First-principles data

compound, symmetry, theory, result
AlGe2Pd3Tm3, P-62m, PBE, unit cell volume (Z = 1) 170.7 Å³; volume per atom 18.97 Å³
Ti2Pd3, Cmcm, PBEsol, unit cell volume 301.3 Å³; number of formula units Z 4
GaSi3, P-3, r²SCAN, unit cell volume (80 atoms) 1638 Å³
B2 RuSc, Pm-3m, r²SCAN, unit cell volume (2 atoms) 32.75 Å³
Ca3O4Sn3, R-3m, r²SCAN, unit cell volume (hexagonal axes) 539.7 Å³; number of formula units Z 3
Se2SiSr2Te2, P21/m, r2SCAN+rVV10, unit cell volume (14 atoms) 423.2 Å³
Mg4S7SeZn4, P3m1, PET-OMat-S+D3(BJ) (machine-learned potential), unit cell volume (16 atoms) 339.8 Å³
Co4Fe3Si, I4/mmm, r²SCAN, unit cell volume 179.7 Å³; number of formula units Z 2; volume per atom 11.23 Å³
BiOS, P1, r2SCAN+rVV10, unit cell volume (Z = 16) 940.8 Å³
BiBr6Cs2Tl, R-3, r2SCAN+rVV10, unit cell volume (hexagonal axes) 1201 Å³; number of atoms in the cell 30
Sn2SSe3, P2/m, PBE+D3(BJ), unit cell volume 298.1 Å³; number of formula units Z 2
GeMnO4Zn, Pnma, r2SCAN+U+rVV10, unit cell volume (Z = 4) 325.4 Å³